formula; symmetry; case; method; remark; result; experiment
alpha-UO3; P-3m1; -; r²SCAN; -; net spin moment 0.0 μ_B/atom; -
Pm-3m BaSnO3(100) on P63/mmc InSe(0001); -; -; r²SCAN+rVV10; -; "work of separation 0.36 J/m2; shortest interfacial contact distance 3.09 Å; interface dipole Δ 0.39 eV"; -
GaAlO₃; Cm, #8; neutral vacancy on the Al sublattice (V_Al) (site 3 of 3), calculated in a cell of 30 atoms; HLE16; -; "total magnetic moment per cell 3 Bohr magnetons; maximum local spin moment 0.687 Bohr magnetons"; -
Y2AgZn3Al4; P-4m2; -; r²SCAN; -; "shortest Zn–Al distance 2.42 Å; shortest Ag–Al distance 2.55 Å; shortest Y–Zn distance 3.16 Å"; -
CuRhF₆; R3̄, #148; -; r²SCAN; -; "hull distance 0.0 meV/atom; atomisation energy per atom 3.61 eV per atom; density ρ 5.09 g/cm^3"; -
Y₄Te₇; P4̄2m, #111; -; r²SCAN+rVV10; -; "minimum Te–Te interatomic distance 3.05 Å; shortest Y–Te distance 3.17 Å"; -
Ba₂Sr₈Mg; P4/mmm, #123; -; r²SCAN; -; calculated VBM–CBM gap 0.0 eV; -
γ-titanium monoaluminide; -; -; GGA-PBEsol; -; bulk modulus B0 121 GPa; TiAl (γ, P4/mmm): bulk modulus = 110 GPa (298 K)
Sr₂VO(PO₄)₂; Cc, #9; -; Boltzmann equation in r²SCAN+U; without scattering by spins; "lattice thermal conductivity anisotropy κ_max/κ_min at 300 K (r2SCAN+U, BTE) 1.30; lowest directional κL at 300 K (r2SCAN+U, phonon BTE) 1.70 W/(m·K); κl,avg at T = 300 K from r²SCAN+U 1.92 W/(m·K)"; -
black arsenic; -; electron carriers; r²SCAN + spin-orbit coupling; The undoped crystal's own electrons and holes change the coefficient by 10 μV/K or more up to 10¹⁸ per cm³ at 300 K, up to 10¹⁹ at 600 K and up to 10²⁰ at 900 K, and the second set's often at heavier doping and lower temperature too. Those values hang on the gap, and on giving electrons and holes the same relaxation time. r2SCAN usually makes a gap too narrow. HSE06 gives these bands a gap of 0.28 eV; "Seebeck coefficient α for a doping density of 1e+18/cm³ at 900 K -61 μV/K; Seebeck coefficient α for a doping density of 1e+19/cm³ at 900 K -98 μV/K; Seebeck coefficient α for a doping density of 1e+20/cm³ at 900 K -174 μV/K; Seebeck coefficient α for a doping density of 1e+21/cm³ at 900 K -102 μV/K"; -
La₈Ir₅Ag; I4̄, #82; -; r²SCAN; -; mean atomic volume 27 Å3/atom; -
YMg2Ti3S8; R-3m; -; HSE; -; calculated direct gap Eg^dir 1.90 eV; -
C₄H₁₀N₂O₁₀Zn; C2/c, #15; -; r²SCAN+rVV10; -; "u_rms(N) along a at 298 K 0.140 Å; u_rms(N) along b at 298 K 0.149 Å; root-mean-square displacement of nitrogen along the c axis at 298 K 0.163 Å; u_rms(H) along a at 298 K 0.189 Å; u_rms(H) along b at 298 K 0.206 Å; root-mean-square displacement of hydrogen along the c axis at 298 K 0.187 Å"; -
ScPd₂Ga in contact with c-BN (110); -; -; r²SCAN; -; interfacial energy γ 2.72 J/m2; -
CuAu-type copper indium disulfide; -; -; HSE; -; calculated VBM–CBM gap 1.2 eV; CuInS2 (chalcopyrite, I-42d): band gap = 1.55 eV
Mg3MnO4; R-3m; -; HSE; -; net spin moment 0.0 μ_B/atom; -